First-principles data

GGA-PBEsol predicts that the (110) surface of V3GaC (Cmcm) (5.7 Å film) has a D(E) averaged from about 0.2 eV below to about 0.2 eV above E$_F$ of 0.912 states/eV per atom.